DFT results

1. KO8P2Ru [P-1, triclinic]: r²SCAN shifted to the HSE06 gap calculated blueshift of the absorption onset from the bandgap 0.01 eV, direct absorption edge (α = 10 μm⁻¹) 2.55 eV, direct absorption coefficient at 589 nm 0.00 per μm, ideal solar cell efficiency η (thickness L = 0.5 μm, direct absorption) 18.9 %
2. As2CeLi2 [P-3m1, trigonal]: r²SCAN shifted to the HSE06 gap calculated blueshift of the absorption onset from the bandgap 0.48 eV, direct absorption edge (α = 10 μm⁻¹) 1.79 eV, direct absorption coefficient at 589 nm 30 per μm, ideal solar cell efficiency η (thickness L = 0.5 μm, direct absorption) 19.2 %
3. rhodium orthovanadate [Cmcm, orthorhombic]: r²SCAN shifted to the HSE06 gap calculated blueshift of the absorption onset from the bandgap 0.80 eV, direct absorption edge (α = 10 μm⁻¹) 3.26 eV, direct absorption coefficient at 589 nm 0.00 per μm, ideal solar cell efficiency η (thickness L = 0.5 μm, direct absorption) 6.9 %
4. ClPoPr [P4/nmm, tetragonal]: r²SCAN+rVV10 shifted to the HSE06 gap (remark: 4f levels left out) calculated blueshift of the absorption onset from the bandgap 0.30 eV, direct absorption edge (α = 10 μm⁻¹) 2.40 eV, direct absorption coefficient at 589 nm 4.4 per μm, ideal solar cell efficiency η (thickness L = 0.5 μm, direct absorption) 19.8 %
5. CdCsLuTe3 [Cmcm, orthorhombic]: r²SCAN+rVV10 shifted to the HSE06 gap calculated blueshift of the absorption onset from the bandgap 0.30 eV, direct absorption edge (α = 10 μm⁻¹) 3.15 eV, direct absorption coefficient at 589 nm 0.00 per μm, ideal solar cell efficiency η (thickness L = 0.5 μm, direct absorption) 12.0 %
6. NaAuH3 [P-1]: r²SCAN+rVV10 shifted to the HSE06 gap calculated blueshift of the absorption onset from the bandgap 0.16 eV, direct absorption edge (α = 10 μm⁻¹) 2.78 eV, direct absorption coefficient at 589 nm 0.00 per μm, ideal solar cell efficiency η (thickness L = 0.5 μm, direct absorption) 8.0 %
7. F8LaSr2 [Immm, orthorhombic]: r²SCAN shifted to the HSE06 gap calculated blueshift of the absorption onset from the bandgap 0.06 eV, direct absorption edge (α = 10 μm⁻¹) 2.53 eV, direct absorption coefficient at 589 nm 0.00 per μm, ideal solar cell efficiency η (thickness L = 0.5 μm, direct absorption) 11.7 %
8. BaLi2Sb2 [I4/mmm, tetragonal]: r²SCAN+rVV10 shifted to the HSE06 gap calculated blueshift of the absorption onset from the bandgap 0.61 eV, direct absorption coefficient at 589 nm 31 per μm, ideal solar cell efficiency η (thickness L = 0.5 μm, direct absorption) 2.4 %
9. Cr2HfMnS6 [R3, rhombohedral]: r²SCAN shifted to the HSE06 gap calculated blueshift of the absorption onset from the bandgap 0.55 eV, direct absorption edge (α = 10 μm⁻¹) 2.12 eV, direct absorption coefficient at 589 nm 7.4 per μm, ideal solar cell efficiency η (thickness L = 0.5 μm, direct absorption) 16.5 %
10. BaMnSrTe3 [Pnma, orthorhombic]: r²SCAN+rVV10 shifted to the HSE06 gap calculated blueshift of the absorption onset from the bandgap 0.45 eV, direct absorption edge (α = 10 μm⁻¹) 2.96 eV, direct absorption coefficient at 589 nm 0.00 per μm, ideal solar cell efficiency η (thickness L = 0.5 μm, direct absorption) 10.9 %
11. MgO20Ti11 [Pm, monoclinic]: r²SCAN+U shifted to the HSE06 gap calculated blueshift of the absorption onset from the bandgap 0.15 eV, direct absorption edge (α = 10 μm⁻¹) 1.54 eV, direct absorption coefficient at 589 nm 13 per μm, ideal solar cell efficiency η (thickness L = 0.5 μm, direct absorption) 29.0 %
12. TlSe-type thallium indium sulfide: r²SCAN+rVV10 shifted to the HSE06 gap calculated blueshift of the absorption onset from the bandgap 1.38 eV, direct absorption edge (α = 10 μm⁻¹) 3.18 eV, direct absorption coefficient at 589 nm 0.090 per μm, ideal solar cell efficiency η (thickness L = 0.5 μm, direct absorption) 5.6 %
13. grumiplucite (Bi2HgS4): r²SCAN shifted to the HSE06 gap + spin-orbit coupling calculated blueshift of the absorption onset from the bandgap 0.39 eV, direct absorption edge (α = 10 μm⁻¹) 2.15 eV, direct absorption coefficient at 589 nm 8.7 per μm, ideal solar cell efficiency η (thickness L = 0.5 μm, direct absorption) 21.3 %
14. Cl3OOs [P42/mnm, tetragonal]: r²SCAN+rVV10 shifted to the HSE06 gap calculated blueshift of the absorption onset from the bandgap 0.02 eV, direct absorption edge (α = 10 μm⁻¹) 1.50 eV, ideal solar cell efficiency η (thickness L = 0.5 μm, direct absorption) 32.7 %
15. AcAlO6Ru [P-31c, trigonal]: r²SCAN shifted to the HSE06 gap calculated blueshift of the absorption onset from the bandgap 0.05 eV, direct absorption edge (α = 10 μm⁻¹) 1.68 eV, direct absorption coefficient at 589 nm 5.8 per μm, ideal solar cell efficiency η (thickness L = 0.5 μm, direct absorption) 29.8 %
16. ordered Ge0.4375Si0.5625 [P1, triclinic]: r²SCAN shifted to the HSE06 gap calculated blueshift of the absorption onset from the bandgap 1.30 eV, direct absorption edge (α = 10 μm⁻¹) 2.71 eV, direct absorption coefficient at 589 nm 0.49 per μm, ideal solar cell efficiency η (thickness L = 0.5 μm, direct absorption) 9.3 %
17. BaNpO6V [P312, trigonal]: r²SCAN shifted to the HSE06 gap calculated blueshift of the absorption onset from the bandgap 0.16 eV, direct absorption edge (α = 10 μm⁻¹) 2.65 eV, direct absorption coefficient at 589 nm 0.00 per μm, ideal solar cell efficiency η (thickness L = 0.5 μm, direct absorption) 9.5 %
18. NpSe6Tl3U2 [C2/m, monoclinic]: r²SCAN+rVV10 shifted to the HSE06 gap calculated blueshift of the absorption onset from the bandgap 0.13 eV, direct absorption edge (α = 10 μm⁻¹) 1.17 eV, direct absorption coefficient at 589 nm 15 per μm, ideal solar cell efficiency η (thickness L = 0.5 μm, direct absorption) 28.4 %
19. Bi2AlS4I [C2/m]: r²SCAN+rVV10 shifted to the HSE06 gap calculated blueshift of the absorption onset from the bandgap 0.08 eV, direct absorption edge (α = 10 μm⁻¹) 2.97 eV, direct absorption coefficient at 589 nm 0.00 per μm, ideal solar cell efficiency η (thickness L = 0.5 μm, direct absorption) 14.6 %
20. LiTa3Rh4Sb4 [I-42m]: r²SCAN shifted to the HSE06 gap calculated blueshift of the absorption onset from the bandgap 0.78 eV, direct absorption edge (α = 10 μm⁻¹) 2.43 eV, direct absorption coefficient at 589 nm 4.3 per μm, ideal solar cell efficiency η (thickness L = 0.5 μm, direct absorption) 12.4 %
21. Na2NpO2Br4 [C2/m]: r²SCAN+rVV10 shifted to the HSE06 gap calculated blueshift of the absorption onset from the bandgap 0.32 eV, direct absorption edge (α = 10 μm⁻¹) 3.56 eV, direct absorption coefficient at 589 nm 0.00 per μm, ideal solar cell efficiency η (thickness L = 0.5 μm, direct absorption) 4.6 %
22. DyLuCu2O2Se2 [P4mm]: r²SCAN shifted to the HSE06 gap (remark: 4f levels left out) calculated blueshift of the absorption onset from the bandgap 0.05 eV, direct absorption edge (α = 10 μm⁻¹) 3.51 eV, direct absorption coefficient at 589 nm 0.00 per μm, ideal solar cell efficiency η (thickness L = 0.5 μm, direct absorption) 14.9 %
23. BiHgOS [C2]: r²SCAN shifted to the HSE06 gap calculated blueshift of the absorption onset from the bandgap 0.05 eV, direct absorption edge (α = 10 μm⁻¹) 3.06 eV, direct absorption coefficient at 589 nm 0.00 per μm, ideal solar cell efficiency η (thickness L = 0.5 μm, direct absorption) 11.5 %
24. AgBr2SSb [Cmcm, orthorhombic]: r²SCAN+rVV10 shifted to the HSE06 gap calculated blueshift of the absorption onset from the bandgap 0.45 eV, direct absorption edge (α = 10 μm⁻¹) 2.67 eV, direct absorption coefficient at 589 nm 2.1 per μm, ideal solar cell efficiency η (thickness L = 0.5 μm, direct absorption) 22.1 %